Ca2Ni5B4 [C2/m]
functional: DFT (r2SCAN)
E above hull: 37 meV atom⁻¹
cohesive energy: 5.10 eV/atom
electronic DOS g(EF): 0.39 per eV per atom
γ_bare: 10.2 mJ/(mol K²)
density: 5.28 g/cm3

Cd4RbAs3 [R-3m, rhombohedral]
functional: r²SCAN+rVV10
E above hull: 6 meV atom⁻¹
cohesive energy: 2.25 eV/atom
electronic DOS g(EF): 0.012 per eV per atom
γ_bare: 0.24 mJ/(mol K²)
density: 5.91 g/cm3

ScTi2ZnC [P4/mmm]
functional: DFT (r2SCAN)
E above hull: 88 meV atom⁻¹
cohesive energy: 5.02 eV/atom
electronic DOS g(EF): 0.45 per eV per atom
γ_bare: 5.25 mJ/(mol K²)
density: 4.69 g/cm3

K2TlCuCl6 [I4/m]
functional: r²SCAN+rVV10
E above hull: 34 meV atom⁻¹
cohesive energy: 3.09 eV/atom
electronic DOS g(EF): 0.12 per eV per atom
γ_bare: 2.8 mJ/(mol K²)
density: 3.67 g/cm3
formation energy with SOC: -1.461 eV/atom

AlZnFe7Zr3 [R3m, rhombohedral]
functional: DFT (r2SCAN)
E above hull: 60 meV atom⁻¹
cohesive energy: 4.74 eV/atom
electronic DOS g(EF): 0.46 per eV per atom
γ_bare: 12.8 mJ/(mol K²)
density: 7.28 g/cm3

PdPtBi2 [P-3m1]
functional: DFT (r2SCAN)
E above hull: 0.0 meV atom⁻¹
cohesive energy: 3.88 eV/atom
electronic DOS g(EF): 0.50 per eV per atom
γ_bare: 4.76 mJ/(mol K²)
density: 13.08 g/cm3
formation energy with SOC: -0.206 eV/atom

BaF [R-3m]
functional: DFT (r2SCAN)
E above hull: 90 meV atom⁻¹
cohesive energy: 4.51 eV/atom
electronic DOS g(EF): 0.57 per eV per atom
γ_bare: 2.66 mJ/(mol K²)
density: 4.29 g/cm3

ZrHfSi2 [Pmn2_1, orthorhombic]
functional: DFT (r2SCAN)
E above hull: 1 meV atom⁻¹
cohesive energy: 6.26 eV/atom
electronic DOS g(EF): 0.21 per eV per atom
γ_bare: 1.92 mJ/(mol K²)
density: 7.82 g/cm3
formation energy with SOC: -0.919 eV/atom

EuRu4Sb12 [Im-3]
functional: DFT (r2SCAN)
E above hull: 0.0 meV atom⁻¹
cohesive energy: 3.77 eV/atom
electronic DOS g(EF): 0.57 per eV per atom
γ_bare: 23.0 mJ/(mol K²)
density: 8.22 g/cm3
formation energy with SOC: -0.364 eV/atom
experiment: Sommerfeld coefficient 72.9 mJ/(mol K²) (filled skutterudite, single crystal)

IrTi3Se6 [R-3, rhombohedral]
functional: DFT (r2SCAN)
E above hull: 96 meV atom⁻¹
cohesive energy: 4.72 eV/atom
electronic DOS g(EF): 0.56 per eV per atom
γ_bare: 13.3 mJ/(mol K²)
density: 6.82 g/cm3
formation energy with SOC: -1.080 eV/atom

Ca2NiSn2 [C2/m]
functional: DFT (r2SCAN)
E above hull: 0.0 meV atom⁻¹
cohesive energy: 3.67 eV/atom
electronic DOS g(EF): 0.48 per eV per atom
γ_bare: 5.60 mJ/(mol K²)
density: 5.08 g/cm3
formation energy with SOC: -0.603 eV/atom

NiSbF [Pmmn, orthorhombic]
functional: DFT (r2SCAN)
E above hull: 410 meV atom⁻¹
cohesive energy: 3.53 eV/atom
electronic DOS g(EF): 0.39 per eV per atom
γ_bare: 2.76 mJ/(mol K²)
density: 7.52 g/cm3
formation energy with SOC: -0.835 eV/atom

FeVTa2 [P4/mmm, tetragonal]
functional: DFT (r2SCAN)
E above hull: 57 meV atom⁻¹
cohesive energy: 6.37 eV/atom
electronic DOS g(EF): 0.73 per eV per atom
γ_bare: 6.88 mJ/(mol K²)
density: 12.99 g/cm3
formation energy with SOC: -0.065 eV/atom

Nb4Fe2N [Fd-3m]
functional: DFT (r2SCAN)
E above hull: 0.0 meV atom⁻¹
cohesive energy: 6.17 eV/atom
electronic DOS g(EF): 0.63 per eV per atom
γ_bare: 10.50 mJ/(mol K²)
density: 8.28 g/cm3

NbTiBa2O6 [Fm-3m, cubic]
functional: DFT (r2SCAN)
E above hull: 0.0 meV atom⁻¹
cohesive energy: 6.50 eV/atom
electronic DOS g(EF): 0.23 per eV per atom
γ_bare: 5.4 mJ/(mol K²)
density: 6.40 g/cm3

AuSmAs2 [Cmce, orthorhombic]
functional: DFT (r2SCAN)
remark: 4f levels left out
E above hull: 59 meV atom⁻¹
electronic DOS g(EF): 0.15 per eV per atom
γ_bare: 1.36 mJ/(mol K²)
density: 9.75 g/cm3
formation energy with SOC: -0.861 eV/atom

InAgMg2Ba [I4mm, tetragonal]
functional: DFT (r2SCAN)
E above hull: 61 meV atom⁻¹
cohesive energy: 2.43 eV/atom
electronic DOS g(EF): 0.87 per eV per atom
γ_bare: 10.20 mJ/(mol K²)
density: 4.77 g/cm3

TiCuP [Pnma]
functional: DFT (r2SCAN)
E above hull: 82 meV atom⁻¹
cohesive energy: 4.78 eV/atom
electronic DOS g(EF): 0.22 per eV per atom
γ_bare: 1.59 mJ/(mol K²)
density: 6.04 g/cm3

Na2Cd2F7 [Cmmm]
functional: DFT (r2SCAN)
E above hull: 81 meV atom⁻¹
cohesive energy: 3.31 eV/atom
electronic DOS g(EF): 0.67 per eV per atom
γ_bare: 17.4 mJ/(mol K²)
density: 4.27 g/cm3

Y2La3Ge3 [P6_3/mcm, hexagonal]
functional: DFT (r2SCAN)
E above hull: 50 meV atom⁻¹
cohesive energy: 4.79 eV/atom
electronic DOS g(EF): 0.60 per eV per atom
γ_bare: 11.44 mJ/(mol K²)
density: 5.95 g/cm3

Zr3IrPtAuZn3 [P-6]
functional: DFT (r2SCAN)
E above hull: 0.0 meV atom⁻¹
cohesive energy: 4.95 eV/atom
electronic DOS g(EF): 0.47 per eV per atom
γ_bare: 9.90 mJ/(mol K²)
density: 11.12 g/cm3
formation energy with SOC: -0.772 eV/atom

PaNa8O6 [R-3, rhombohedral]
functional: r²SCAN+rVV10
E above hull: 50 meV atom⁻¹
cohesive energy: 4.21 eV/atom
electronic DOS g(EF): 0.09 per eV per atom
γ_bare: 3.3 mJ/(mol K²)
density: 3.08 g/cm3
formation energy with SOC: -2.013 eV/atom

MgNb4Se8 [C2/m]
functional: DFT (r2SCAN)
E above hull: 58 meV atom⁻¹
cohesive energy: 4.72 eV/atom
electronic DOS g(EF): 0.04 per eV per atom
γ_bare: 1.2 mJ/(mol K²)
density: 5.88 g/cm3

AgCu2Pd5 [I4/mmm, tetragonal]
functional: DFT (r2SCAN)
E above hull: 30 meV atom⁻¹
cohesive energy: 3.95 eV/atom
electronic DOS g(EF): 0.62 per eV per atom
γ_bare: 11.76 mJ/(mol K²)
density: 11.06 g/cm3